Computed values

According to r²SCAN+rVV10, SrZnCl4 (I41/a, #88) has a closest Zn–Cl contact distance of 2.28 Å and a closest Sr–Cl contact distance of 2.96 Å.
According to r²SCAN+rVV10 with HSE06 band edges, the N_{O} defect in alpha-Bi2O2(SeO3) (8d site (0.42, 0.15, 0.17), growth conditions most favorable to the defect) has a formation energy E_f of the defect with charge +1 for a Fermi level at the top of the valence band of 3.23 eV, a formation energy E_f of the defect with charge 0 for a Fermi level at the top of the valence band of 4.01 eV and a formation energy E_f of the defect with charge -1 for a Fermi level at the top of the valence band of 5.08 eV.
At the r2SCAN level, a self-trapped hole (STH) in Cu2B2SeS3 (C2, #5) (remark: no self-trapped carrier was found) shows a stabilisation energy of the self-trapped state of 0.00 eV.
According to r2SCAN, Ta2VMn3 (P63/mmc) has an average Bader charge of Ta of 0.57 e, an average Bader charge of V of 0.47 e and an average Bader charge of Mn of -0.53 e.
According to r²SCAN+rVV10, the (100) surface plane of silver nickelate (C2/m, #12) (15.6 Å thick film) has an E_vac − E_CBM of 5.26 eV.
According to r²SCAN+rVV10, LaPdBi (P63/mmc) has a density of states at the Fermi energy of 0.12 per eV per atom.
According to r2SCAN, SrAl2O(BO3)2 (R32, #155) has an average Bader charge of Sr of 1.69 e, an average Bader charge of Al of 2.58 e, an average Bader charge of B of 2.43 e and an average Bader charge of O of -1.67 e.
At the r2SCAN level, RhP3 (Im-3) shows a rhodium electric field gradient (Vzz) of -3.45 ×10²¹ V/m², a ηQ(Rh) of 0.00, a phosphorus electric field gradient (Vzz) of -6.18 ×10²¹ V/m² and a ηQ(P) of 0.70.
According to LDA, CdAsS2Br (C2/m, #12) has a volume per atom of 22.0 A^3/atom.
At the DD-r²SCANH with spin-orbit coupling level, BaPdTeO6 (P312, #149) shows an excess of the smallest direct bandgap over the fundamental bandgap at the DD-r2SCANH level of 0.00 eV.
At the r²SCAN+rVV10 shifted to the HSE06 gap level, CuGa2Se3Br (Cm, #8) shows a nb(589 nm) of 2.74, a n(589 nm) at 4° from the a axis of 2.75 and a RI at 589 nm (close to the ab-plane normal) of 2.87.
According to r²SCAN+U, Ca3Ni2O6 (I4/mmm, #139) has a shear modulus of elasticity of 63.2 GPa, a Young modulus of 163 GPa, a ν of 0.29, a ρ of 4.29 g cm⁻³, a bulk modulus B of 131 GPa and a universal anisotropy index A^U of 0.19.
At the r²SCAN with HSE06 band edges level, the v_{Si} defect in CaMg3SiN4 (I41/a, #88) (remark: further charges may be stable) shows an unpaired-spin count for q = -4 of 0.00.
According to r²SCAN+rVV10, Ba2BiSbO6(10-14) covered by Ba3SnO(110) (remark: this method failed a lab check: work of separation) has a work of separation W_sep of 1.17 J/m².
At the HSE06 level, BeZnGe2As4 (I-4) shows a calculated energy gap of 1.29 eV.
According to r²SCAN, against HSE06's band edges, the H_{i} defect in Cu4Si4As4SeS3 (Pm, #6) has a donor transition level below the conduction band minimum of 0.79 eV, an acceptor ionization energy of 0.41 eV, a min(ET − EV, EC − ET) for the deepest defect level of 0.41 eV and an E_f(H_i⁺, EF = E_VBM) of 1.39 eV.
At the SevenNet-l3i5 (machine-learned potential) level, Ir7Co (Fm-3m) shows a lowest zone-centre optic mode frequency (negative when imaginary) of 73.88 1/cm.
At the r2SCAN level, BaInAl (Pnma, #62) shows a L* of 81, an a* coordinate in CIELAB color space of 2, a CIELAB b* of -3 and a metric chroma C*ab of 3.
At the r²SCAN+U level, Li4MnTiO6 (C2, #5) shows a bulk modulus K of 120 GPa.
According to r2SCAN, the (100) surface of layered perovskite Sr2RuO4 (I4/mmm) (3.8 Å film) has a work function of 2.97 eV.
At the r²SCAN+rVV10 level, Cs3Na2PuCl9 (P-3m1, #164) shows a net magnetic moment μ of 0.27 μB/atom.
According to r2SCAN, a self-trapped hole (STH) in Ca4P6O19 (P-1, #2) has a stabilisation energy of the self-trapped state of 1.32 eV, an energy level above the valence band maximum of 2.83 eV and a lattice deformation energy of 1.51 eV.
According to HSE06, K3GaSe3 (P21/c, #14) has a calculated energy gap of 3.25 eV.
At the PBEsol level, LiIrNiGa (F-43m, #216) shows a density of states within about 0.2 eV of the Fermi energy of 0.344 states/eV per atom, a ⟨vF⟩ of 6.474 10⁵ m/s, a Voigt–Reuss–Hill shear modulus of 73.24 GPa, an aggregate Young's modulus Y (VRH) of 192.7 GPa, an elastic stiffness coefficient c11 of 232.4 GPa and an elastic stiffness coefficient c12 of 144.6 GPa.